First-principles data

Task: estimate the r²SCAN result for Sc4Si3 (space group I-43d, No. 220).
Answer: compression modulus 89 GPa

Q: What does r2SCAN+rVV10 give for P63mc GaN(0001)B on F-43m BP(111)A, fit 2?
A: The ideal work of separation (W_sep) is 4.66 J/m^2, the closest atomic contact across the interface is 1.59 Å and the dipole-induced potential shift at the interface is -1.49 eV.

Q: What does vdW-DF2 give for a sheet of CuZnBi (space group Cmcm) (1 layer) (remark: doubtful: the k-mesh, or the interpolation on it, may be too coarse)?
A: The cleavage energy is 0.3 J/m^2.

Task: estimate the N12 result for Mn3FeNi12 (space group Im-3m, No. 229).
Answer: electronic density of states near the Fermi level (within about 0.4 eV) 1.022 states/eV per atom, spin polarization around the Fermi energy 1.58 % and highest spin magnetic moment among all atomic sites 3.136 μB

Task: estimate the r²SCAN result for ZnBeSe2 (space group Pmn21, No. 31).
Answer: volume per atom 20 Å³/atom

Q: What does r²SCAN give for AgCuAsO4 (space group I-4)?
A: The formation energy per atom is -0.9 eV per atom.

Q: What does r²SCAN give for InAlTe3 (space group Cc, No. 9)?
A: The powder d_eff is 96.0 pm/V, the maximum SHG coefficient d for parallel pump and harmonic polarizations is 202 pm/V and the nonlinear optical Miller delta δM is 0.253 pm/V.

Q: What does r2SCAN+rVV10 give for a-Bi–Pb–Ta–O (21.4 at.% Bi, 13.3 at.% Pb, 5.7 at.% Ta and 59.6 at.% O) (remark: a learned potential made the glass)?
A: The harmonic vibrational heat capacity per unit mass at 500 K is 0.252 J/g·K and the harmonic vibrational heat capacity per unit mass at 600 K is 0.257 J/g·K.

Task: estimate the PBEsol with spin–orbit coupling result for Zr2Ir (space group I4/mcm, No. 140).
Answer: highest phonon energy ħω_max 29 meV

Task: estimate the r²SCAN result for LiBiF6 (space group R-3).
Answer: mean on-site interatomic force constant (IFC) for Li 44 N/m, mean on-site interatomic force constant (IFC) for Bi 660 N/m and mean on-site interatomic force constant (IFC) for F 129 N/m

Task: estimate the r²SCAN result for Mg6Ir2Cu (space group P-3m1).
Answer: reflectivity for light of wavelength 450 nm 55 %, reflectivity for light of wavelength 550 nm 53 %, reflectivity for light of wavelength 633 nm 54 % and reflectivity for light of wavelength 650 nm 55 %

Task: estimate the r2SCAN+rVV10 result for CaMn2Bi2 (space group P-3m1, No. 164).
Answer: average vibrational frequency of the calcium atoms 147 1/cm, average vibrational frequency of the manganese atoms 145 1/cm and average vibrational frequency of the bismuth atoms 79 1/cm

Q: What does r²SCAN give for BaIn2Ga4 (space group Immm, No. 71)?
A: The reflectivity for light of wavelength 450 nm is 65 %, the reflectivity for light of wavelength 550 nm is 66 %, the reflectivity for light of wavelength 633 nm is 65 % and the reflectivity for light of wavelength 650 nm is 64 %.

Q: What does r2SCAN+U give for the (01-12) facet of huntite-type terbium ferroborate (top layer O, then FeBO (out of TbFeB2O2), O and O, from the bulk band edges) (remark: 4f levels left out)?
A: The E_vac − E_CBM is 4.4 eV.

Task: estimate the r²SCAN result for ZrCo2Ag (space group P3, No. 143).
Answer: volume per atom 15 Å³/atom

Q: What does HSE give for the O self-interstitial in orthorhombic bismuth metasilicate (space group Cmc21, No. 36)?
A: The (+3/+2) CTL above the VBM is 0.51 eV and the (+3/+2) CTL below the CBM is 3.51 eV.

Task: estimate the r²SCAN result for In3AlF6 (space group Fmmm, No. 69) (remark: has imaginary modes; without LO-TO splitting).
Answer: highest optical phonon frequency at Γ 541 1/cm

Q: What does r2SCAN+U give for NiCo(TeO3)2 (space group C2)?
A: The Ni atomic magnetic moment μ(Ni) is -1.69 μB and the Co atomic magnetic moment μ(Co) is 2.51 μB.

Task: estimate the r²SCAN result for B5N3PAs (space group Imm2) (+4.5% biaxial strain in the (100) plane).
Answer: longest As–neighbour distance in the first coordination sphere 2.030 Å and strain perpendicular to the (100) plane -1.254 %

Q: What does HSE give for Li2CdI4 (space group P-42m, No. 111) (-1.2% biaxial strain in the (001) plane)?
A: The computed lowest direct band-gap energy E_dir is 3.635 eV.

In the lab, MnSiO3 (pyroxmangite, P-1) shows a formation enthalpy of -1323 kJ/mol (298 K).
Task: estimate the r2SCAN+U result for pyroxmangite (MnSiO3) (space group P-1).
Answer: formation energy per atom -2.7 eV per atom

Q: What does r2SCAN+U give for Li4FeSi2O7 (space group Cc, No. 9)?
A: The electron occupation of the 3d subshell per iron atom is 6.2, the centroid of the occupied Fe 3d PDOS (E_VBM = 0) is -3.38 eV, the electron occupation of the 3p subshell per silicon atom is 0.9, the centroid of the occupied Si 3p PDOS (E_VBM = 0) is -5.74 eV, the electron occupation of the 2p subshell per oxygen atom is 5.2 and the centroid of the occupied O 2p PDOS (E_VBM = 0) is -4.14 eV.

Q: What does r2SCAN with spin–orbit coupling give for holes in Cu2ZnSnS4 (space group P-42m) (remark: The undoped crystal's own electrons and holes change the coefficient by 10 μV/K or more up to 10¹⁸ per cm³ at 300 K, up to 10²⁰ at 600 K and up to 10²⁰ at 900 K, and the second set's often at heavier doping and lower temperature too. Those values, of which some even have their sign reversed, hang on the gap, and on giving electrons and holes the same relaxation time. r2SCAN usually makes a gap too narrow. HSE06 gives these bands a gap of 0.98 eV)?
A: The Seebeck coefficient at 600 K and a carrier concentration of 1e+18 cm⁻³ is -69 uV/K, the Seebeck coefficient at 600 K and a carrier concentration of 1e+19 cm⁻³ is 96 uV/K, the Seebeck coefficient at 600 K and a carrier concentration of 1e+20 cm⁻³ is 277 uV/K and the Seebeck coefficient at 600 K and a carrier concentration of 1e+21 cm⁻³ is 130 uV/K.

Task: estimate the r²SCAN result for CsCu2Sc3Se6 (space group C2/m, No. 12).
Answer: density ρ 4.93 g/cm³, signed distance to the hull of all other phases (positive above) -5 meV atom⁻¹ and cohesion energy 4.49 eV per atom